Calculated properties

When Pt₉SnSb₂ in P2/m is calculated with r2SCAN meta-GGA, the states at the Fermi level is 0.47 per eV per atom.
When BaPdZrTe₃ in P2₁/m is calculated with r²SCAN+rVV10, the states at the Fermi level is 0.12 per eV per atom.
When ZrNb₂Ga₄ in I4/mmm is calculated with r2SCAN meta-GGA, the states at the Fermi level is 0.21 per eV per atom.
When La2IrZn2 in C2/m is calculated with r2SCAN meta-GGA, the states at the Fermi level is 0.70 per eV per atom.
We ran r2SCAN meta-GGA on Sc₄Nb₂Ga₃C₃ in C2/c and found that its states at the Fermi level is 0.37 per eV per atom.
We ran r2SCAN meta-GGA on Ba6IrPdAg2 in R3 and found that its states at the Fermi level is 0.74 per eV per atom.
When La₃CoGa₃Ge₂ in P6̄2m is calculated with r2SCAN meta-GGA, the states at the Fermi level is 0.38 per eV per atom.
When LaSc₄Zn₅ in P4/mmm is calculated with r2SCAN meta-GGA, the states at the Fermi level is 0.82 per eV per atom.
We ran r2SCAN meta-GGA on ScNb2C2 in C2/c and found that its states at the Fermi level is 0.37 per eV per atom.
When PrPdHg in P6̄2m is calculated with r2SCAN meta-GGA, the states at the Fermi level is 0.67 per eV per atom.
When Mg₂Pd₈P in P4/mmm is calculated with r2SCAN meta-GGA, the states at the Fermi level is 0.44 per eV per atom.
When BaSrGa2 in Amm2 is calculated with r2SCAN meta-GGA, the states at the Fermi level is 0.94 per eV per atom.